At the r2SCAN+rVV10 level, 1T-SnSe2 shows a mass-specific heat capacity at 300 K of 0.261 kJ/(kg K). According to DFT-r2SCAN, plattnerite (PbO2) has a mass-specific heat capacity at 300 K of 0.258 kJ/(kg K). According to DFT-r2SCAN, wurtzite-derived ZnSiN2 has a mass-specific heat capacity at 300 K of 0.523 kJ/(kg K). At the DFT-r2SCAN level, CuGeSiP3 (Cm) shows a mass-specific heat capacity at 300 K of 0.499 kJ/(kg K). At the DFT-r2SCAN level, BN (F-43m, no. 216) shows a mass-specific heat capacity at 300 K of 0.649 kJ/(kg K). At the DFT-r2SCAN level, β-NaFeO2-type ZnGeN2 shows a mass-specific heat capacity at 300 K of 0.429 kJ/(kg K). At the DFT-r2SCAN level, ordered inverse spinel Zn2TiO4 shows a mass-specific heat capacity at 300 K of 0.573 kJ/(kg K). According to DFT-r2SCAN, Sc2SeS2 (Immm) has a mass-specific heat capacity at 300 K of 0.493 kJ/(kg K). According to DFT-r2SCAN, CuAu-ordered Ga2AsP has a mass-specific heat capacity at 300 K of 0.369 kJ/(kg K). According to DFT-r2SCAN, stannite Cu2HgGeS4 has a mass-specific heat capacity at 300 K of 0.350 kJ/(kg K).